Calculated properties

Task: estimate the hybrid DFT (HSE06) result for Ag2 Hg1 S4 Si1 in Pmn21, orthorhombic.
Answer: unit cell volume 360.9 Å³, number of atoms in the cell 16 and volume per atom 22.56 Å³

Q: What does GFN1-xTB (tight binding) give for S1 Se3 W2 in P3m1, trigonal?
A: The unit cell volume is 109.9 Å³ and the number of formula units Z is 1.

Task: estimate the PET-OMat-S (machine-learned potential) result for Cl2 Hg1 S2 Sb2 in C2/m, monoclinic (remark: doubtful: it relaxed to a cell whose proportions differ from the given one's by over 8%).
Answer: unit cell volume (14 atoms) 433.6 Å³ and volume per atom 30.97 Å³

Q: What does DFT (LDA) give for InHgF3 in Pm-3m?
A: The unit cell volume is 87.73 Å³ and the number of atoms in the cell is 5.

Task: estimate the DFT (PBEsol) result for As2 Ga1 Tl1 in P4/mmm, tetragonal.
Answer: unit cell volume (Z = 1) 88.08 Å³ and volume per atom 22.02 Å³

Task: estimate the DFT (r2SCAN) result for Li2ZrTiO4 in I-4m2.
Answer: unit cell volume 154.2 Å³ and number of formula units Z 2

Task: estimate the DFT (PBEsol) result for F1 H1 Hg1 in P4/nmm, tetragonal.
Answer: unit cell volume (Z = 2) 72.08 Å³ and volume per atom 12.01 Å³

Q: What does PET-OMat-S (machine-learned potential) give for In7As5Sb2 in I-4m2?
A: The unit cell volume is 883.7 Å³ and the number of atoms in the cell is 28.

Task: estimate the DFT (LDA) result for HfAlGe in Cmcm.
Answer: unit cell volume 205.3 Å³, number of formula units Z 4 and volume per atom 17.11 Å³

Q: What does r2SCAN+rVV10 give for S3 Sc2 in Cm, monoclinic?
A: The unit cell volume is 1052 Å³ and the number of formula units Z is 10.

Q: What does r2SCAN+rVV10 give for Ba9Y2Si6O24 in R-3?
A: The unit cell volume (hexagonal axes, 123 atoms) is 1910 Å³ and the volume per atom is 15.53 Å³.

Q: What does r2SCAN+rVV10 give for Th7Pt3 in P63mc?
A: The unit cell volume (Z = 2) is 557.0 Å³.

Q: What does MACE-MPA-0 (machine-learned potential) give for Au2 Ti1 Zn1 in P4/mmm, tetragonal?
A: The unit cell volume is 66.80 Å³ and the number of atoms in the cell is 4.

Q: What does r2SCAN+SOC give for K in Im-3m, cubic?
A: The unit cell volume (2 atoms) is 152.6 Å³.

Task: estimate the DFT (r2SCAN) result for Ag7NbS6 in Pc.
Answer: unit cell volume 595.3 Å³, number of atoms in the cell 28 and volume per atom 21.26 Å³

Task: estimate the DFT (r2SCAN) result for K5 O6 Pu1 in C2/m, monoclinic.
Answer: unit cell volume (24 atoms) 427.0 Å³

Q: What does hybrid DFT (HSE06) give for CsYCdSe3 in Cmcm?
A: The unit cell volume is 777.8 Å³ and the number of atoms in the cell is 24.

Q: What does DFT (r2SCAN) give for Gd2 Ir1 Os3 in P63/mmc, hexagonal?
A: The unit cell volume (12 atoms) is 217.3 Å³ and the volume per atom is 18.11 Å³.

Q: What does DFT (PBEsol) give for MgCd5Se4Te2 in P3m1?
A: The unit cell volume is 357.6 Å³ and the number of formula units Z is 1.

Q: What does DFT (PBEsol) give for Cs2 Ge1 H6 O6 in R-3, rhombohedral?
A: The unit cell volume (hexagonal axes) is 540.5 Å³, the number of formula units Z is 3 and the volume per atom is 12.01 Å³.

Task: estimate the r2SCAN-L result for O5 Sb2 in C2/c, monoclinic.
Answer: unit cell volume (28 atoms) 326.0 Å³

Q: What does DFT (PBEsol) give for As2 Be4 P1 Rb1 in C2/m, monoclinic?
A: The unit cell volume is 269.4 Å³ and the number of atoms in the cell is 16.

Q: What does DFT (r2SCAN) give for Li7(CN2)3(N3) in P-1?
A: The unit cell volume is 213.4 Å³ and the number of atoms in the cell is 19.

Task: estimate the PET-OMat-S (machine-learned potential) result for Cu3 W1 in Fm-3m, cubic.
Answer: unit cell volume 205.8 Å³, number of formula units Z 4 and volume per atom 12.86 Å³